First-principles data

- In0.75Al0.1875Ga0.0625As0.75Sb0.25–AlxGa1−xSb (x = 0.125) heterointerface on GaSb(001): HSE06 + spin-orbit coupling conduction-band offset (Al0.125Ga0.875Sb minus In0.75Al0.1875Ga0.0625As0.75Sb0.25) 0.691 eV, valence-band offset (In0.75Al0.1875Ga0.0625As0.75Sb0.25 minus Al0.125Ga0.875Sb) -0.406 eV, theoretical energy gap of In0.75Al0.1875Ga0.0625As0.75Sb0.25 0.431 eV, theoretical energy gap of Al0.125Ga0.875Sb 0.716 eV
- amorphous Sc1O1.29N0.14 on GaN: r2SCAN with hybrid band edges (remark: a learned potential made the glass) hole tunneling barrier 0.244 eV
- Rb2SeCl6 (space group Fm-3m, cubic), p-type conduction: HSE06 + spin-orbit coupling thermoelectric power (TEP) at 900 K with doping of 1e+18 per cubic centimetre 778 μV/K, thermoelectric power (TEP) at 900 K with doping of 1e+19 per cubic centimetre 580 μV/K, thermoelectric power (TEP) at 900 K with doping of 1e+20 per cubic centimetre 381 μV/K, thermoelectric power (TEP) at 900 K with doping of 1e+21 per cubic centimetre 177 μV/K
- vanadium diselenide (space group R-3m, rhombohedral), with the lattice vectors of TaSe2: HSE06+D3(BJ) min. optical phonon freq. at Γ (imag. as negative) 137.9 cm-1
- Y2Na2B2TeO10 (space group P21/c, monoclinic): r2SCAN shear modulus of elasticity 47.4 GPa, Young modulus 124 GPa, ν 0.31, crystal density 4.32 g/cm³, modulus of hydrostatic compression 105 GPa, A^U 0.64; vs experiment: density 4.339 g/cm³ (calculated from X-ray cell, X-ray diffraction)
- SrVO6P (space group P21/c, monoclinic): r2SCAN Bader volume averaged over Sr sites 17.2 Å³, Bader volume averaged over V sites 6.5 Å³, Bader volume averaged over P sites 2.8 Å³, Bader volume averaged over O sites 14.6 Å³
- CuGe2P3 (space group Cc): optPBE-vdW mean atomic volume 20.1 A^3/atom
- NiYSi3 (space group Cmmm, orthorhombic): r2SCAN average on-site IFC (Y) 147 N/m, average on-site IFC (Ni) 197 N/m, average on-site IFC (Si) 162 N/m